Computed values

Task: estimate the r²SCAN result for a neutral missing Al atom (VAl) in Al2GeO5 in Pnnm, No. 58 (Al-rich chemical potentials).
Answer: ΔEf 12.74 eV

Q: What does r²SCAN give for a neutral Cu vacancy in Zr2CuSi4 in Cmcm (Cu-rich)?
A: The ΔEf is 1.42 eV.

Task: estimate the PBEsol result for a neutral missing Sc atom (VSc) (site 1 of 2) in In3MgSc4 in Pmma, No. 51 (relative to the pure elements, supercell of 32 atoms).
Answer: ΔEf 1.61 eV

Q: What does PBEsol give for a neutral missing Al atom (VAl) (site 3 of 3) in Al5Co6Ti in Cmmm, No. 65 (relative to the pure elements, supercell of 36 atoms)?
A: The ΔEf is 3.01 eV.

Q: What does PET-OMat-S (machine-learned potential) give for a neutral native Ti interstitial (Ti_i) in As2BaO8Ti in P-3, No. 147 (relative to the pure elements, supercell of 36 atoms)?
A: The ΔEf is -3.01 eV.

Task: estimate the r²SCAN+rVV10 result for a neutral missing H atom (VH) in alpha-HIO3 (H-rich chemical potentials).
Answer: ΔEf 3.08 eV

Task: estimate the r²SCAN result for a neutral missing Ta atom (VTa) (site 1 of 2) in C4HfNbTa2 in Pmm2, No. 25 (relative to the pure elements, supercell of 32 atoms) (remark: doubtful).
Answer: ΔEf 4.96 eV

Q: What does r²SCAN give for a neutral missing N atom (VN) in Ba3FeN3 in P63/m, No. 176 (N-rich chemical potentials)?
A: The ΔEf is 2.50 eV.

Q: What does r²SCAN give for a neutral missing Co atom (VCo) in Al5Co2 in P63/mmc, No. 194 (2c site (1/3, 2/3, 0.25), Co-rich conditions)?
A: The ΔEf is 1.23 eV.

Q: What does r²SCAN give for a neutral missing Se atom (VSe) in Ag2Ba2NiO2Se2 in I4/mmm, No. 139 (Se-rich chemical potentials)?
A: The ΔEf is 2.32 eV.

Q: What does r²SCAN+SOC give for a neutral missing Al atom (VAl) (next to 3 As and 3 P) in Al6As4GaP3 in P-1, No. 2 (relative to the pure elements, supercell of 28 atoms) (remark: doubtful: it includes the strain energy of another functional's geometry)?
A: The ΔEf is 1.71 eV.

Q: What does r²SCAN give for a neutral missing Ni atom (VNi) in Ga2NiSc in Cmcm, No. 63 (Ni-rich chemical potentials)?
A: The ΔEf is 1.75 eV.